Computed values

Mn2Au (001) [I4/mmm]/Mg3P2 (110) [Ia-3] interface
functional: r²SCAN+rVV10
shortest distance across: 2.36 Å
interface dipole: 0.53 eV

CeCm4N5 (R-3m)
functional: DFT (r2SCAN)
formation energy with spin-orbit coupling: -1.604 eV/atom
states at Fermi level with spin-orbit coupling: 0.22 per eV per atom

InN7P4 (Pmn2_1)
functional: DFT (r2SCAN)
switching barrier upper bound: 388 meV/atom
polar well depth upper bound: 215 meV/atom
non-polar reference's energy above the crystal: 215 meV/atom

AsCCoNa2O7 (P2_1/m)
functional: r²SCAN+U
energy above hull: 4 meV/atom
density: 3.40 g/cm³